Calculated properties

With r²SCAN+U, we obtain for natisite-type Li₂VSiO₅ an electron occupation of the 3d subshell per vanadium atom of 3.0, a VBM-referenced center of mass of the occupied V 3d partial DOS of -3.59 eV, an electron occupation of the 3p subshell per silicon atom of 0.9, a VBM-referenced center of mass of the occupied Si 3p partial DOS of -5.53 eV, an electron occupation of the 2p subshell per oxygen atom of 5.1 and a VBM-referenced center of mass of the occupied O 2p partial DOS of -3.97 eV.

Calculations on Y10Ga3Sb3 [P-62m] with DFT (r2SCAN) yield an electron occupation of the 5s subshell per antimony atom of 1.5, an occupied Sb 5s band center relative to the Fermi level of -9.97 eV, an electron occupation of the 5p subshell per antimony atom of 3.8 and an occupied Sb 5p band center relative to the Fermi level of -3.19 eV.

Calculations on Zr₅Sn₂Ge₂ [No. 64] with DFT (r2SCAN) yield an electron occupation of the 4s subshell per germanium atom of 1.3, an occupied Ge 4s band center relative to the Fermi level of -9.10 eV, an electron occupation of the 4p subshell per germanium atom of 3.0 and an occupied Ge 4p band center relative to the Fermi level of -3.08 eV.

Calculations on K₃PbIrO₆ [No. 167] with DFT (r2SCAN) yield an electron occupation of the 5d subshell per iridium atom of 6.2, a VBM-referenced center of mass of the occupied Ir 5d partial DOS of -4.46 eV, an electron occupation of the 2p subshell per oxygen atom of 4.9 and a VBM-referenced center of mass of the occupied O 2p partial DOS of -2.83 eV.

With DFT (r2SCAN), we obtain for Ba4TiIr3O12 [R-3m] an electron occupation of the 5p subshell per barium atom of 5.9, an occupied Ba 5p band center relative to the Fermi level of -11.96 eV, an electron occupation of the 3d subshell per titanium atom of 2.1, an occupied Ti 3d band center relative to the Fermi level of -4.28 eV, an electron occupation of the 5d subshell per iridium atom of 6.7 and an occupied Ir 5d band center relative to the Fermi level of -3.97 eV.

Calculations on TaS2 [R-3m] with r²SCAN+rVV10 yield an electron occupation of the 5d subshell per tantalum atom of 3.8, an electron occupation of the 3p subshell per sulfur atom of 4.4 and an occupied S 3p band center relative to the Fermi level of -4.12 eV.

With DFT (r2SCAN), we obtain for TaNiGe [No. 129] an electron occupation of the 4p subshell per germanium atom of 3.1 and an occupied Ge 4p band center relative to the Fermi level of -4.47 eV.

With DFT (r2SCAN), we obtain for beta-NbPd3 [Pmmn] an electron occupation of the 4d subshell per niobium atom of 4.0, an occupied Nb 4d band center relative to the Fermi level of -3.08 eV, an electron occupation of the 4d subshell per palladium atom of 9.2 and an occupied Pd 4d band center relative to the Fermi level of -3.56 eV.

With DFT (r2SCAN), we obtain for Ca₂HfZrO₆ [No. 14] an electron occupation of the 5d subshell per hafnium atom of 1.7, a VBM-referenced center of mass of the occupied Hf 5d partial DOS of -2.63 eV, an electron occupation of the 4d subshell per zirconium atom of 1.8, a VBM-referenced center of mass of the occupied Zr 4d partial DOS of -2.63 eV, an electron occupation of the 2p subshell per oxygen atom of 5.1 and a VBM-referenced center of mass of the occupied O 2p partial DOS of -1.55 eV.

With r²SCAN+rVV10, we obtain for Ba₄IrBr₃ [No. 13] an electron occupation of the 5p subshell per barium atom of 5.9, an occupied Ba 5p band center relative to the Fermi level of -14.72 eV, an electron occupation of the 5d subshell per iridium atom of 8.8, an occupied Ir 5d band center relative to the Fermi level of -2.28 eV, an electron occupation of the 4p subshell per bromine atom of 5.8 and an occupied Br 4p band center relative to the Fermi level of -6.10 eV.

With r²SCAN+rVV10, we obtain for MoO₂Cl₂·H₂O [No. 31] an electron occupation of the 4d subshell per molybdenum atom of 3.5, a VBM-referenced center of mass of the occupied Mo 4d partial DOS of -3.59 eV, an electron occupation of the 2p subshell per oxygen atom of 4.7, a VBM-referenced center of mass of the occupied O 2p partial DOS of -2.82 eV, an electron occupation of the 1s subshell per hydrogen atom of 0.3 and a VBM-referenced center of mass of the occupied H 1s partial DOS of -6.63 eV.

With r²SCAN+rVV10, we obtain for C11H18O3S2 [C2] an electron occupation of the 3p subshell per sulfur atom of 4.1 and a VBM-referenced center of mass of the occupied S 3p partial DOS of -2.16 eV.